MACE-MPA-0+D3(BJ) (machine-learned potential) run on ordered MoS0.25Se1.75 (P3m1) finished: conventional cell volume = 239.9 Å³, number of atoms in the cell = 12
r²SCAN+rVV10 run on Zn2Si2As3P (C2) finished: conventional cell volume = 329.4 Å³, number of formula units Z = 2, volume per atom = 20.59 Å³
hybrid DFT (HSE06) run on antiperovskite Ti3AlN finished: conventional cell volume = 68.49 Å³, number of formula units Z = 1
Tersoff (force field) run on beta-cristobalite silicon dioxide (I-42d) finished: cell volume V = 191.3 Å³, number of atoms in the cell = 12
hybrid DFT (HSE06) run on Ag1 Ca1 O4 Sb1 (I-4) (remark: doubtful: it relaxed to a cell whose proportions differ from the given one's by over 8%) finished: unit cell volume (14 atoms) = 280.2 Å³
DFT (LDA) run on silicon ditelluride (Ibam) finished: unit cell volume = 371.2 Å³, number of atoms in the cell = 12
SevenNet-0 (machine-learned potential) run on Pb2SeS (P-4m2) finished: volume of the conventional unit cell = 152.0 Å³, number of formula units Z = 1, volume per atom = 38.00 Å³
DFT (r2SCAN) run on Cs1 K1 Te1 (Pnma) finished: unit cell volume (12 atoms) = 556.2 Å³
PET-OMAD-S+D3(BJ) (machine-learned potential) run on SnSi3Ge2N8 (Pm) finished: unit-cell volume = 164.3 Å³, number of formula units Z = 1
DFT (r2SCAN) run on C2 Hf3 Zr2 (P3m1) finished: unit-cell volume (Z = 3) = 364.6 Å³
LAK run on As1 Pt1 Sc1 (F-43m) finished: unit cell volume = 237.4 Å³, number of atoms in the cell = 12
hybrid DFT (HSE06) run on strontium zinc oxide (Cmcm) finished: conventional cell volume = 223.0 Å³, number of atoms in the cell = 16
hybrid DFT (HSE06) run on Cd1 F6 Pb1 (R-3) (remark: doubtful: it relaxed to a cell whose proportions differ from the given one's by over 8%) finished: unit-cell volume (hexagonal axes, Z = 3) = 422.7 Å³
r²SCAN+U run on Ba2 Np1 O6 Rb3 (C2/m) finished: unit cell volume (Z = 2) = 488.9 Å³
PET-OMat-S (machine-learned potential) run on Al2 N1 P1 (P3m1) finished: unit cell volume (Z = 1) = 61.00 Å³
SevenNet-0 (machine-learned potential) run on Hg4ZnSe2Te3 (R3m) finished: cell volume V (hexagonal axes) = 984.2 Å³, number of atoms in the cell = 30, volume per atom = 32.81 Å³